When MgRuCl6 [P-31m, #162] is calculated with r²SCAN+rVV10, the electron band mass is 5.10 m_e.